Computed values

Mg4Nb2O9 in P-3c1, Dy on Mg's site, site 4d at 1/3 2/3 0.31
functional: r2SCAN with HSE06 band edges
remark: further charges may be stable
number of unpaired non-4f electrons (q = +1): 0.00
number of unpaired non-4f electrons (q = 0): 1

AuAlTe$_{2}$ in Ibam, Pm at the Au position
functional: r2SCAN+rVV10 with HSE06 band edges
remark: further charges may be stable
number of unpaired non-4f electrons (q = +2): 0.00
number of unpaired non-4f electrons (q = +1): 1